Calculated properties

crystal  symmetry  system  theory  remark  result
hexagonal Mg₅Pd₂  P6₃/mmc  Si at infinite dilution  r2SCAN  it replaces Mg  dissolution energy at saturation -0.13 eV; volume change -11.1 Å³ per solute atom
cubic U₂Co₂₁B₆  Fm3̄m  dilute substitutional O impurity at the B site  r2SCAN  -  dissolution energy at saturation 5.55 eV; volume change 3.3 Å³ per solute atom; μ_solute 0.1 Bohr magnetons